{"compound": "AgSnO(PO4)", "space_group": "C2/c", "system": "C-for-O substitution, crystallographic site 8f, atomic coordinates (0.18, 0.42, 0.9)", "method": "r2SCAN with HSE06 band edges", "0–0 transition energy for hole capture starting from charge state -1 [eV]": 2.02, "reorganization energy for hole capture by the q = -1 defect [eV]": 0.68, "mean energy of the phonons coupled to hole capture by a centre of charge -1 [meV]": 57, "lower bound on the electron–phonon coupling strength (Huang–Rhys S) for hole capture at defect charge -1": 12.0, "classical activation energy for non-radiative capture of a hole by the defect with charge -1 [eV]": 0.65, "peak emission energy E_em for hole capture at charge -1 (if radiative) [eV]": 1.34}